Simulation summary

* TlBCl4 in I41/a: r2SCAN magnetization M 0.00 μ_B/atom
* Zr3Nb6Ge2C7 in R-3m: r2SCAN magnetization M 0.00 μ_B/atom